Calculated properties

Q: What does DFT (r2SCAN) give for Re$_{3}$B on SiGe(100)?
A: The interfacial energy is 1.33 J m-2.